[DFT (PBE)] rhombohedral InGaBi2 in R-3m, no. 166: unit cell volume (hexagonal axes) = 349.4 Å³, number of formula units Z = 3